Computed values

TiVSiO<sub>6</sub> [P4<sub>2</sub>nm]; r2SCAN+U; unit cell volume (Z = 2) 167.6 Å³; volume per atom 9.310 Å³
GeSi<sub>2</sub>C<sub>2</sub> [R3m]; rev-vdW-DF2; cell volume (hexagonal axes, 30 atoms) 381.3 Å³